Calculated properties

orthorhombic strontium iron oxide (Sr3Fe2O5) (space group Cmmm, #65) by r²SCAN+U → energy above the hull (EAH) 88 meV/atom, calculated density 5.32 g/cc
trigonal potassium magnesium nickel fluoride (K3Mg2NiF9) (space group P-3m1, #164) by r²SCAN+U → energy above the hull (EAH) 2 meV/atom, calculated density 3.45 g/cc
orthorhombic intermetallic Rb2KGaBi2 (space group Ibam, #72) by r²SCAN+rVV10 → energy above the hull (EAH) 15 meV/atom, cohesive energy Ec 2.23 eV atom⁻¹, calculated density 4.75 g/cc, energy of formation including the spin-orbit interaction -0.440 eV atom⁻¹
orthorhombic Mn2BO3F (space group Pnma, #62) by r²SCAN+U → energy above the hull (EAH) 0.0 meV/atom, calculated density 4.04 g/cc
SrZrV2O8 (space group C2/m) by r²SCAN → energy above the hull (EAH) 4 meV/atom, cohesive energy Ec 6.35 eV atom⁻¹, calculated density 3.66 g/cc
trigonal lithium lanthanum antimonide (Li3LaSb2) (space group P-3m1, #164) by r²SCAN → energy above the hull (EAH) 0.0 meV/atom, cohesive energy Ec 3.33 eV atom⁻¹, calculated density 4.80 g/cc, energy of formation including the spin-orbit interaction -1.036 eV atom⁻¹
LiGdSeS (space group R3m) by r²SCAN → energy above the hull (EAH) 4 meV/atom, cohesive energy Ec 4.76 eV atom⁻¹, calculated density 5.12 g/cc
rhombohedral potassium actinium rhodium oxide (K2Ac2RhO7) (space group R-3c, #167) by r²SCAN → energy above the hull (EAH) 0.0 meV/atom, cohesive energy Ec 5.08 eV atom⁻¹, calculated density 6.63 g/cc, energy of formation including the spin-orbit interaction -2.238 eV atom⁻¹
monoclinic calcium magnesium fluoride (CaMg2F6) (space group C2/m, #12) by r²SCAN → energy above the hull (EAH) 41 meV/atom, cohesive energy Ec 5.13 eV atom⁻¹, calculated density 2.87 g/cc
orthorhombic La3AsO7 (space group Cmcm, #63) by r²SCAN → energy above the hull (EAH) 127 meV/atom, cohesive energy Ec 6.14 eV atom⁻¹, calculated density 6.28 g/cc
trigonal Y2PoS2 (space group P-3m1, #164) by r²SCAN+rVV10 → energy above the hull (EAH) 15 meV/atom, cohesive energy Ec 5.51 eV atom⁻¹, calculated density 5.53 g/cc, energy of formation including the spin-orbit interaction -2.011 eV atom⁻¹
orthorhombic barium tin germanide (Ba6SnGe2) (space group Immm, #71) by r²SCAN → energy above the hull (EAH) 72 meV/atom, cohesive energy Ec 3.19 eV atom⁻¹, calculated density 4.76 g/cc, energy of formation including the spin-orbit interaction -0.612 eV atom⁻¹